Computed values

PdO₂F₂ (#2), at 1 GPa by HSE06+D3 => maximum first-shell bond length around fluorine 2.109 angstrom, relative volume variation -3.439 %